Computed values

MgInGaTe4 (space group I-4), holes / r2SCAN + spin-orbit coupling / thermoelectric power at 300 K and a carrier density of 1e+18 cm⁻³ 492 μV K⁻¹ / thermoelectric power at 300 K and a carrier density of 1e+19 cm⁻³ 296 μV K⁻¹ / thermoelectric power at 300 K and a carrier density of 1e+20 cm⁻³ 124 μV K⁻¹ / thermoelectric power at 300 K and a carrier density of 1e+21 cm⁻³ 38 μV K⁻¹
BaTiV2O8 (space group P-3m1, #164), electron transport / HSE06 + spin-orbit coupling / thermoelectric power at 300 K and a carrier density of 1e+18 cm⁻³ -588 μV K⁻¹ / thermoelectric power at 300 K and a carrier density of 1e+19 cm⁻³ -392 μV K⁻¹ / thermoelectric power at 300 K and a carrier density of 1e+20 cm⁻³ -208 μV K⁻¹ / thermoelectric power at 300 K and a carrier density of 1e+21 cm⁻³ -71 μV K⁻¹
Ba2Sr(BO3)2 (space group C2/m, #12), electron transport / r2SCAN + spin-orbit coupling / thermoelectric power at 300 K and a carrier density of 1e+18 cm⁻³ -445 μV K⁻¹ / thermoelectric power at 300 K and a carrier density of 1e+19 cm⁻³ -252 μV K⁻¹ / thermoelectric power at 300 K and a carrier density of 1e+20 cm⁻³ -92 μV K⁻¹ / thermoelectric power at 300 K and a carrier density of 1e+21 cm⁻³ -23 μV K⁻¹
MgBeSn2P4 (space group I-4), holes / r2SCAN + spin-orbit coupling / thermoelectric power at 300 K and a carrier density of 1e+18 cm⁻³ 512 μV K⁻¹ / thermoelectric power at 300 K and a carrier density of 1e+19 cm⁻³ 320 μV K⁻¹ / thermoelectric power at 300 K and a carrier density of 1e+20 cm⁻³ 156 μV K⁻¹ / thermoelectric power at 300 K and a carrier density of 1e+21 cm⁻³ 54 μV K⁻¹
LaInSe2 (space group Amm2), holes / HSE06 + spin-orbit coupling / thermoelectric power at 300 K and a carrier density of 1e+18 cm⁻³ 378 μV K⁻¹ / thermoelectric power at 300 K and a carrier density of 1e+19 cm⁻³ 190 μV K⁻¹ / thermoelectric power at 300 K and a carrier density of 1e+20 cm⁻³ 61 μV K⁻¹
RbNaO (space group P4/nmm, #129), electron transport / HSE06 + spin-orbit coupling / thermoelectric power at 300 K and a carrier density of 1e+18 cm⁻³ -356 μV K⁻¹ / thermoelectric power at 300 K and a carrier density of 1e+19 cm⁻³ -170 μV K⁻¹ / thermoelectric power at 300 K and a carrier density of 1e+20 cm⁻³ -49 μV K⁻¹
RhAsS4 (space group C2/m, #12), electron transport / r2SCAN + spin-orbit coupling (remark: The undoped crystal's own electrons and holes change the coefficient by 10 μV/K or more up to 10¹⁹ per cm³ at 900 K, and the second set's often at heavier doping and lower temperature too. Those values hang on the gap, and on giving electrons and holes the same relaxation time. r2SCAN usually makes a gap too narrow. HSE06 gives these bands a gap of 1.41 eV) / thermoelectric power at 300 K and a carrier density of 1e+18 cm⁻³ -454 μV K⁻¹ / thermoelectric power at 300 K and a carrier density of 1e+19 cm⁻³ -260 μV K⁻¹ / thermoelectric power at 300 K and a carrier density of 1e+20 cm⁻³ -104 μV K⁻¹ / thermoelectric power at 300 K and a carrier density of 1e+21 cm⁻³ -86 μV K⁻¹
LaPdScTe3 (space group P21/m, #11), hole carriers / r2SCAN + spin-orbit coupling (remark: The undoped crystal's own electrons and holes change the coefficient by 10 μV/K or more up to 10²⁰ per cm³ at 300 K, up to 10²⁰ at 600 K and up to 10²⁰ at 900 K, and the second set's often at heavier doping and lower temperature too. Those values, of which some even have their sign reversed, hang on the overlap, and on giving electrons and holes the same relaxation time. r2SCAN can close a real gap. HSE06 gives these bands no gap) / thermoelectric power at 300 K and a carrier density of 1e+18 cm⁻³ -2 μV K⁻¹ / thermoelectric power at 300 K and a carrier density of 1e+19 cm⁻³ 0 μV K⁻¹ / thermoelectric power at 300 K and a carrier density of 1e+20 cm⁻³ 18 μV K⁻¹ / thermoelectric power at 300 K and a carrier density of 1e+21 cm⁻³ -1 μV K⁻¹
SnBrCl (space group Pnma, #62), hole carriers / r2SCAN + spin-orbit coupling / thermoelectric power at 300 K and a carrier density of 1e+18 cm⁻³ 666 μV K⁻¹ / thermoelectric power at 300 K and a carrier density of 1e+19 cm⁻³ 468 μV K⁻¹ / thermoelectric power at 300 K and a carrier density of 1e+20 cm⁻³ 274 μV K⁻¹ / thermoelectric power at 300 K and a carrier density of 1e+21 cm⁻³ 105 μV K⁻¹
ZnBeS2 (space group Pna21, #33), electron transport / HSE06 + spin-orbit coupling / thermoelectric power at 300 K and a carrier density of 1e+18 cm⁻³ -557 μV K⁻¹ / thermoelectric power at 300 K and a carrier density of 1e+19 cm⁻³ -363 μV K⁻¹ / thermoelectric power at 300 K and a carrier density of 1e+20 cm⁻³ -190 μV K⁻¹ / thermoelectric power at 300 K and a carrier density of 1e+21 cm⁻³ -70 μV K⁻¹
barium tetragermanate-type BaSi4O9 (space group P321, #150), electron transport / r2SCAN + spin-orbit coupling / thermoelectric power at 300 K and a carrier density of 1e+18 cm⁻³ -447 μV K⁻¹ / thermoelectric power at 300 K and a carrier density of 1e+19 cm⁻³ -254 μV K⁻¹ / thermoelectric power at 300 K and a carrier density of 1e+20 cm⁻³ -97 μV K⁻¹ / thermoelectric power at 300 K and a carrier density of 1e+21 cm⁻³ -40 μV K⁻¹
paralaurionite (lead hydroxychloride), hole carriers / r2SCAN + spin-orbit coupling / thermoelectric power at 300 K and a carrier density of 1e+18 cm⁻³ 608 μV K⁻¹ / thermoelectric power at 300 K and a carrier density of 1e+19 cm⁻³ 410 μV K⁻¹ / thermoelectric power at 300 K and a carrier density of 1e+20 cm⁻³ 215 μV K⁻¹ / thermoelectric power at 300 K and a carrier density of 1e+21 cm⁻³ 58 μV K⁻¹
Mg2TiSnO6 (space group R3), holes / r2SCAN + spin-orbit coupling / thermoelectric power at 300 K and a carrier density of 1e+18 cm⁻³ 811 μV K⁻¹ / thermoelectric power at 300 K and a carrier density of 1e+19 cm⁻³ 613 μV K⁻¹ / thermoelectric power at 300 K and a carrier density of 1e+20 cm⁻³ 415 μV K⁻¹ / thermoelectric power at 300 K and a carrier density of 1e+21 cm⁻³ 222 μV K⁻¹
LaAgO3 (space group Pbcm, #57), electron transport / HSE06 + spin-orbit coupling / thermoelectric power at 300 K and a carrier density of 1e+18 cm⁻³ -688 μV K⁻¹ / thermoelectric power at 300 K and a carrier density of 1e+19 cm⁻³ -490 μV K⁻¹ / thermoelectric power at 300 K and a carrier density of 1e+20 cm⁻³ -294 μV K⁻¹ / thermoelectric power at 300 K and a carrier density of 1e+21 cm⁻³ -117 μV K⁻¹
CdZnGe2P4 (space group I-4, #82), hole carriers / r2SCAN + spin-orbit coupling / thermoelectric power at 300 K and a carrier density of 1e+18 cm⁻³ 504 μV K⁻¹ / thermoelectric power at 300 K and a carrier density of 1e+19 cm⁻³ 315 μV K⁻¹ / thermoelectric power at 300 K and a carrier density of 1e+20 cm⁻³ 156 μV K⁻¹ / thermoelectric power at 300 K and a carrier density of 1e+21 cm⁻³ 49 μV K⁻¹
HgCd3S4 (space group P-43m, #215), electron transport / HSE06 + spin-orbit coupling / thermoelectric power at 300 K and a carrier density of 1e+18 cm⁻³ -250 μV K⁻¹ / thermoelectric power at 300 K and a carrier density of 1e+19 cm⁻³ -92 μV K⁻¹ / thermoelectric power at 300 K and a carrier density of 1e+20 cm⁻³ -25 μV K⁻¹
BaTaF7 (space group P21/m), electrons / r2SCAN + spin-orbit coupling (remark: The electrons are so heavy that they may hop rather than move in bands, which the calculation assumes) / thermoelectric power at 300 K and a carrier density of 1e+18 cm⁻³ -780 μV K⁻¹ / thermoelectric power at 300 K and a carrier density of 1e+19 cm⁻³ -581 μV K⁻¹ / thermoelectric power at 300 K and a carrier density of 1e+20 cm⁻³ -383 μV K⁻¹ / thermoelectric power at 300 K and a carrier density of 1e+21 cm⁻³ -183 μV K⁻¹
In4GeS4 (space group Pa-3, #205), hole carriers / r2SCAN + spin-orbit coupling / thermoelectric power at 300 K and a carrier density of 1e+18 cm⁻³ 567 μV K⁻¹ / thermoelectric power at 300 K and a carrier density of 1e+19 cm⁻³ 371 μV K⁻¹ / thermoelectric power at 300 K and a carrier density of 1e+20 cm⁻³ 188 μV K⁻¹
Cu2O (space group Imma), electrons / HSE06 + spin-orbit coupling / thermoelectric power at 300 K and a carrier density of 1e+18 cm⁻³ -264 μV K⁻¹ / thermoelectric power at 300 K and a carrier density of 1e+19 cm⁻³ -101 μV K⁻¹ / thermoelectric power at 300 K and a carrier density of 1e+20 cm⁻³ -31 μV K⁻¹
Li2Ta4O11 (space group R-3c), electrons / HSE06 + spin-orbit coupling / thermoelectric power at 300 K and a carrier density of 1e+18 cm⁻³ -643 μV K⁻¹ / thermoelectric power at 300 K and a carrier density of 1e+19 cm⁻³ -445 μV K⁻¹ / thermoelectric power at 300 K and a carrier density of 1e+20 cm⁻³ -251 μV K⁻¹ / thermoelectric power at 300 K and a carrier density of 1e+21 cm⁻³ -77 μV K⁻¹
cryolite-type sodium hexafluoroscandate, hole carriers / r2SCAN + spin-orbit coupling (remark: The holes are so heavy that they may hop rather than move in bands, which the calculation assumes) / thermoelectric power at 300 K and a carrier density of 1e+18 cm⁻³ 886 μV K⁻¹ / thermoelectric power at 300 K and a carrier density of 1e+19 cm⁻³ 688 μV K⁻¹ / thermoelectric power at 300 K and a carrier density of 1e+20 cm⁻³ 489 μV K⁻¹ / thermoelectric power at 300 K and a carrier density of 1e+21 cm⁻³ 290 μV K⁻¹
SrAs2O6 (space group P-31m, #162), electron transport / r2SCAN + spin-orbit coupling / thermoelectric power at 300 K and a carrier density of 1e+18 cm⁻³ -398 μV K⁻¹ / thermoelectric power at 300 K and a carrier density of 1e+19 cm⁻³ -208 μV K⁻¹ / thermoelectric power at 300 K and a carrier density of 1e+20 cm⁻³ -66 μV K⁻¹
BiTe2 (space group C2/m, #12), hole carriers / r2SCAN + spin-orbit coupling (remark: The undoped crystal's own electrons and holes change the coefficient by 10 μV/K or more up to 10¹⁹ per cm³ at 300 K, up to 10¹⁹ at 600 K and up to 10²⁰ at 900 K, and the second set's often at heavier doping and lower temperature too. Those values hang on the gap, and on giving electrons and holes the same relaxation time. r2SCAN usually makes a gap too narrow. HSE06 gives these bands a gap of 0.15 eV) / thermoelectric power at 300 K and a carrier density of 1e+18 cm⁻³ 64 μV K⁻¹ / thermoelectric power at 300 K and a carrier density of 1e+19 cm⁻³ 171 μV K⁻¹ / thermoelectric power at 300 K and a carrier density of 1e+20 cm⁻³ 97 μV K⁻¹ / thermoelectric power at 300 K and a carrier density of 1e+21 cm⁻³ 41 μV K⁻¹
As2Se3 (space group R-3m), holes / r2SCAN + spin-orbit coupling (remark: The undoped crystal's own electrons and holes change the coefficient by 10 μV/K or more up to 10¹⁸ per cm³ at 600 K and up to 10¹⁹ at 900 K, and the second set's often at heavier doping and lower temperature too. Those values, of which some even have their sign reversed, hang on the gap, and on giving electrons and holes the same relaxation time. r2SCAN usually makes a gap too narrow. HSE06 gives these bands a gap of 0.74 eV) / thermoelectric power at 300 K and a carrier density of 1e+18 cm⁻³ 559 μV K⁻¹ / thermoelectric power at 300 K and a carrier density of 1e+19 cm⁻³ 362 μV K⁻¹ / thermoelectric power at 300 K and a carrier density of 1e+20 cm⁻³ 178 μV K⁻¹ / thermoelectric power at 300 K and a carrier density of 1e+21 cm⁻³ 55 μV K⁻¹
Ba2BiInO6 (space group Fm-3m), holes / r2SCAN + spin-orbit coupling (remark: The undoped crystal's own electrons and holes change the coefficient by 10 μV/K or more up to 10¹⁹ per cm³ at 300 K, up to 10²⁰ at 600 K and up to 10²¹ at 900 K, and the second set's often at heavier doping and lower temperature too. Those values, of which some even have their sign reversed, hang on the gap, and on giving electrons and holes the same relaxation time. r2SCAN usually makes a gap too narrow. HSE06 gives these bands a gap of 0.89 eV) / thermoelectric power at 300 K and a carrier density of 1e+18 cm⁻³ -116 μV K⁻¹ / thermoelectric power at 300 K and a carrier density of 1e+19 cm⁻³ 181 μV K⁻¹ / thermoelectric power at 300 K and a carrier density of 1e+20 cm⁻³ 346 μV K⁻¹ / thermoelectric power at 300 K and a carrier density of 1e+21 cm⁻³ 171 μV K⁻¹
SrGa2P2 (space group R-3m, #166), hole carriers / r2SCAN + spin-orbit coupling (remark: The undoped crystal's own electrons and holes change the coefficient by 10 μV/K or more up to 10¹⁸ per cm³ at 600 K and up to 10¹⁹ at 900 K, and the second set's often at heavier doping and lower temperature too. Those values hang on the gap, and on giving electrons and holes the same relaxation time. r2SCAN usually makes a gap too narrow. HSE06 gives these bands a gap of 0.56 eV) / thermoelectric power at 300 K and a carrier density of 1e+18 cm⁻³ 286 μV K⁻¹ / thermoelectric power at 300 K and a carrier density of 1e+19 cm⁻³ 119 μV K⁻¹ / thermoelectric power at 300 K and a carrier density of 1e+20 cm⁻³ 36 μV K⁻¹
Cu2ZnSiSe2S2 (space group C2, #5), electron transport / HSE06 + spin-orbit coupling / thermoelectric power at 300 K and a carrier density of 1e+18 cm⁻³ -287 μV K⁻¹ / thermoelectric power at 300 K and a carrier density of 1e+19 cm⁻³ -116 μV K⁻¹ / thermoelectric power at 300 K and a carrier density of 1e+20 cm⁻³ -41 μV K⁻¹
AlSe (aluminum monoselenide) (space group P63/mmc, #194), hole carriers / r2SCAN + spin-orbit coupling / thermoelectric power at 300 K and a carrier density of 1e+18 cm⁻³ 518 μV K⁻¹ / thermoelectric power at 300 K and a carrier density of 1e+19 cm⁻³ 322 μV K⁻¹ / thermoelectric power at 300 K and a carrier density of 1e+20 cm⁻³ 137 μV K⁻¹
Zn(N3)2 (zinc azide) (space group P21/c, #14), hole carriers / r2SCAN + spin-orbit coupling / thermoelectric power at 300 K and a carrier density of 1e+18 cm⁻³ 695 μV K⁻¹ / thermoelectric power at 300 K and a carrier density of 1e+19 cm⁻³ 497 μV K⁻¹ / thermoelectric power at 300 K and a carrier density of 1e+20 cm⁻³ 298 μV K⁻¹ / thermoelectric power at 300 K and a carrier density of 1e+21 cm⁻³ 100 μV K⁻¹
BaYAgSe2S (space group Cmcm), holes / HSE06 + spin-orbit coupling / thermoelectric power at 300 K and a carrier density of 1e+18 cm⁻³ 438 μV K⁻¹ / thermoelectric power at 300 K and a carrier density of 1e+19 cm⁻³ 251 μV K⁻¹ / thermoelectric power at 300 K and a carrier density of 1e+20 cm⁻³ 118 μV K⁻¹ / thermoelectric power at 300 K and a carrier density of 1e+21 cm⁻³ 40 μV K⁻¹
AgAl(SO4)2 (space group C2/m, #12), hole carriers / HSE06 + spin-orbit coupling / thermoelectric power at 300 K and a carrier density of 1e+18 cm⁻³ 744 μV K⁻¹ / thermoelectric power at 300 K and a carrier density of 1e+19 cm⁻³ 546 μV K⁻¹ / thermoelectric power at 300 K and a carrier density of 1e+20 cm⁻³ 348 μV K⁻¹ / thermoelectric power at 300 K and a carrier density of 1e+21 cm⁻³ 156 μV K⁻¹
RbLi2(NH2)3 (space group Cmcm, #63), electron transport / HSE06 + spin-orbit coupling / thermoelectric power at 300 K and a carrier density of 1e+18 cm⁻³ -402 μV K⁻¹ / thermoelectric power at 300 K and a carrier density of 1e+19 cm⁻³ -211 μV K⁻¹ / thermoelectric power at 300 K and a carrier density of 1e+20 cm⁻³ -68 μV K⁻¹